Simulation summary

compound	symmetry	method	result
GaLaI	P3̄m1	r2SCAN+rVV10	conventional cell volume (Z = 2) 193.5 Å³; volume per atom 32.25 Å³
In₃P₂Sb	Cm	PBEsol	conventional cell volume (24 atoms) 678.6 Å³
CoMnB₂	Pmn2₁	r2SCAN	conventional cell volume 64.08 Å³; number of formula units Z 2
AlOCl	Pmmn	PBEsol	conventional cell volume 95.28 Å³; number of formula units Z 2
PbAgBaNaSe₄	I4̄	SevenNet-0 (machine-learned potential)	conventional cell volume (16 atoms) 491.1 Å³
Cu₂BaO₄	Imma	r2SCAN+U	conventional cell volume (Z = 4) 439.6 Å³
Janus SnSSe	P3m1	PET-OMat-S+D3(BJ) (machine-learned potential)	conventional cell volume 72.66 Å³; number of formula units Z 1
MoZn2Al	P4/mmm	LDA	conventional cell volume (4 atoms) 54.86 Å³; volume per atom 13.72 Å³